monoclinic Mg2TeS in Pm, no. 6 by vdW-DF-cx => mixing energy relative to MgS and MgTe in the R3m structure 30.60 meV/atom